Simulation summary

We ran DFT-HSE06 on Fr2Na3I3Cl2 [Cm] and found that its me* is 0.33 m_e.
When BiKO₆Sn₂ [R3] is calculated with DFT-r2SCAN, the me* is 0.61 m_e.
When LiCa2FeN2 [P42/mnm] is calculated with DFT-r2SCAN, the me* is 1.10 m_e.
We ran DFT-PBEsol on CaO₆Ta₂ [P4/mmm] (remark: doubtful) and found that its me* is 0.40 m_e.
When Au₂GaLaO₄ [C2/m] is calculated with DFT-PBEsol, the me* is 0.30 m_e.
When AgSnCl6 [C2/m] is calculated with r2SCAN+rVV10, the me* is 7.90 m_e.
When Ca5Ge2N6 [C2/c] is calculated with DFT-r2SCAN, the me* is 0.33 m_e.
We ran DFT-r2SCAN on Ag₆S₂Te [C2/c] and found that its me* is 0.18 m_e.
When HfNa₂Sc₂Se₆ [C2/m] is calculated with r2SCAN+rVV10, the me* is 0.65 m_e.
We ran r2SCAN+rVV10 on B5H11 [P21/c] and found that its me* is 3.40 m_e.